With r²SCAN, we obtain for monoclinic Zn$_2$Au$_2$Ni (space group C2/m, monoclinic) a bulk resistivity times mean free path along the axis where the product is largest of 9.49 ×10⁻¹⁶ Ω m².

With r²SCAN, we obtain for hexagonal Ni$_2$La$_2$GeP (space group P$\bar{6}$m2, hexagonal) a bulk resistivity times mean free path along the axis where the product is largest of 121 ×10⁻¹⁶ Ω m².